Computed values

compound	space group	functional	result
TiCo₇	Fm-3m	DFT-r2SCAN	unit cell volume 362.2 Å³; number of formula units Z 4
ScCoNiGa	F-43m	DFT-r2SCAN	unit cell volume 216.0 Å³; number of atoms in the cell 16
HgZnO₂	R3m	MS-B86bl	unit cell volume (hexagonal axes) 355.9 Å³; number of formula units Z 6; volume per atom 14.83 Å³
HfZr₃Se₈	C2/m	DFT-PBE	unit cell volume (24 atoms) 536.7 Å³
Zr₄ZnGa	I422	DFT-HSE06	unit cell volume (12 atoms) 242.6 Å³; volume per atom 20.22 Å³
CsTl4F5	R-3m	DFT-HSE06	unit cell volume (hexagonal axes, 30 atoms) 709.2 Å³
CaBi₂O₆	P-31m	DFT-r2SCAN	unit cell volume (Z = 1) 133.4 Å³
W₃Te₅S	Cm	rVV10	unit cell volume 460.6 Å³; number of formula units Z 2; volume per atom 25.59 Å³
CuMnTiO₄	Imma	PBE+U	unit cell volume (Z = 4) 315.3 Å³; volume per atom 11.26 Å³
K₂Cr₂PuS₆	C2/m	DFT-r2SCAN	unit cell volume (Z = 2) 523.8 Å³
FeC₄O₄	Ibam	rev-vdW-DF2	unit cell volume 505.6 Å³; number of formula units Z 4
Nb₂Ru₄Mo₃	P-3m1	DFT-PBEsol	unit cell volume 136.2 Å³; number of formula units Z 1
Y₁₂ZrIn₃	P4/mmm	DFT-r2SCAN	unit cell volume 469.6 Å³; number of formula units Z 1
Cu₂FeGeS₄	Fmm2	DFT-PBE	unit cell volume 600.1 Å³; number of atoms in the cell 32; volume per atom 18.75 Å³
Ag₂₈O₉	P-42m	DFT-r2SCAN	unit cell volume 644.9 Å³; number of formula units Z 1
AgPt₃Au₂	C2	EAM (force field)	unit cell volume 187.4 Å³; number of formula units Z 2